Simulation summary

HSEsol gives In$_3$GaAs$_4$ (P$\bar{4}$m2) a volume of the conventional unit cell (8 atoms) of 209.9 Å³.
r²SCAN predicts that SrPdF$_4$ (Fddd) has a cell volume V of 725.8 Å³ and a number of formula units Z of 8.
r²SCAN gives Ho$_3$OsO$_7$ (C222$_1$) a volume of the conventional unit cell (44 atoms) of 564.1 Å³.
PET-OMAD-S (machine-learned potential) gives In$_7$P$_5$As$_2$ (R3m) a conventional cell volume (hexagonal axes) of 1100 Å³, a number of atoms in the cell of 42 and a volume per atom of 26.20 Å³.
GGA-PBEsol predicts that HfB$_{12}$ (Fm$\bar{3}$m) has a cell volume of 397.2 Å³ and a number of formula units Z of 4.
HSE gives BeHg$_2$ZnSeTe$_3$ (Pm) a unit cell volume (8 atoms) of 228.7 Å³ and a volume per atom of 28.58 Å³.
GGA-PBE predicts that Hf$_2$CoRu$_3$Si$_4$ (C222) has a unit cell volume of 300.7 Å³, a number of atoms in the cell of 20 and a volume per atom of 15.03 Å³.
PET-OMAD-S (machine-learned potential) predicts that Ca2N (R-3m) has a volume of the conventional unit cell (hexagonal axes) of 223.0 Å³ and a number of formula units Z of 3.
r²SCAN+rVV10 gives Li3CeBi2 (P-3m1) a conventional cell volume of 143.0 Å³ and a number of formula units Z of 1.
r²SCAN gives MgNiCu$_2$ (P4/mmm) a unit cell volume of 49.40 Å³ and a number of atoms in the cell of 4.
r²SCAN predicts that CaCO$_3$ (R3m) has a cell volume (hexagonal axes) of 169.9 Å³ and a number of atoms in the cell of 15.
r²SCAN gives CoNi$_3$Au$_3$In$_3$ (P3m1) a conventional cell volume of 168.0 Å³ and a number of atoms in the cell of 10.
r²SCAN+rVV10 predicts that CuNiFeS$_4$ (Imma) has a unit cell volume (28 atoms) of 450.8 Å³.
GGA-PBE gives YSc$_2$In$_2$N$_5$ (Imm2) a unit cell volume (20 atoms) of 254.9 Å³ and a volume per atom of 12.74 Å³.
r²SCAN+rVV10 predicts that NaSnP (P6$_3$mc) has a unit-cell volume of 150.8 Å³ and a number of atoms in the cell of 6.
PET-OMat-S (machine-learned potential) predicts that Cu$_2$AlGaO$_4$ (Imm2) has a unit cell volume (32 atoms) of 345.5 Å³.